monoclinic AcK3Sm2Te6 (C2/m) / r2SCAN+rVV10 (remark: 4f levels left out) / formation energy relative to the convex hull: 7 meV per atom / ρ_calc: 5.19 g/cm^3 / ΔEf with SOC: -1.678 eV atom⁻¹
IrIn6 (P4/mmm), +1.5% biaxial strain in the (110) plane / r2SCAN / strain perpendicular to the (110) plane: -1.964 %
trigonal Ba3Cr2NbO9 (P-3m1) / r2SCAN+U / average Ba Bader charge: 1.58 e / average Cr Bader charge: 1.98 e / average Nb Bader charge: 2.78 e / average O Bader charge: -1.27 e
monoclinic MgSe3Zr (P21/m), at 300 K / r2SCAN+rVV10 / lattice thermal conductivity along the a axis within a single 100 nm grain: 1.0 W m⁻¹ K⁻¹ / intragranular κ_lat along the b axis (grain size 100 nm): 2.7 W m⁻¹ K⁻¹ / phonon thermal conductivity in the c direction inside one 100 nm grain: 1.5 W m⁻¹ K⁻¹
monoclinic Ca2Cl8KMn (P2/m) / r2SCAN+U+rVV10 / effective mass of electrons: 27.00 m0
Cu2Cr3SnS8 (R-3m) / r2SCAN / unsigned quadrupole coupling constant (QCC) of Cr: 1.92 MHz / position of the highest-frequency peak in the chromium NQR spectrum: 0.963 MHz / electric field gradient (EFG) Vzz at tin nuclei: -0.76 ×10²¹ V/m² / EFG asymmetry parameter η at the Sn site: 0.00
double perovskite Ba2MgMoO6, F atom occupying an O lattice site (F_O), in the growth that favours it most / r2SCAN with HSE06 band edges (remark: further charges may be stable) / formation energy (charge +1, Fermi level at VBM): -2.68 eV
tetragonal Ga2La (I41/amd) / r2SCAN / nearest-neighbour Ga–Ga distance: 2.49 Å / La–Ga nearest-neighbor distance: 3.32 Å
Ti2Pt3 (C2/m) / r2SCAN+D3(BJ) / calculated energy band gap: 0.00 eV
hexagonal CaPbPd (P-62m) / r2SCAN / Tc using a Morel–Anderson pseudopotential μ* of 0.10: 0.85 K / Tc using a Morel–Anderson pseudopotential μ* of 0.16: 0.22 K
rhombohedral Al2AsIn2P3 (R3m) / r2SCAN (remark: doubtful) / lattice thermal conductivity in the c direction at 300 K: 14.39 W m⁻¹ K⁻¹
F-43m BeS(100) on I4/mcm BaTe2(112), fit 3 / r2SCAN+rVV10 with HSE06 band edges / valence band lineup (BeS measured from BaTe2): -1.55 eV / conduction band lineup (BeS measured from BaTe2): 1.45 eV
Hf4CuSi (P4/mcc) / r2SCAN / (ρλ)_max (worst transport axis): 20.2 ×10⁻¹⁶ Ω m²
rhombohedral ordered Cd0.8Zn0.2Te (R3m) / r2SCAN+rVV10 / hole effective mass in the ab plane: 0.49 m0 / c-axis hole mass mh,c: 1.7 m0
gamma-manganese dioxide (C2/m) / r2SCAN+U and HSE06 / optical dielectric constant: 7.53 / ionic contribution to the dielectric constant: 8.99 / index of refraction: 2.74 / refractive index anisotropy (Δn): 0.517 / optical reflectivity at photon energies below Eg: 0.217 / electronic contribution to the polarizability: 4.76 Å³ per formula unit; vs experimental value: MnO2 (phase not stated): refractive index = 2.4
hexagonal Al2FeY6 (P-62m) / r2SCAN / intraband plasma frequency: 2.39 eV / Fermi velocity vF (rms): 2.93 ×10⁵ m/s / electrical resistivity times electron MFP: 28.1 ×10⁻¹⁶ Ω m² / min. plasma freq.: 1.53 eV / max. plasma freq.: 3.53 eV / resistivity–mean free path product along the best axis: 14.7 ×10⁻¹⁶ Ω m²